First-principles data

AgFe₄Zr [F4̄3m]; r²SCAN; magnetic moment: 1.51 μB/atom
Ca₂Co₂Mg [Immm], lattice parameters set to Ca₂MgRh₂ values; BEEF-vdW; magnetic moment: 0.32 μB/atom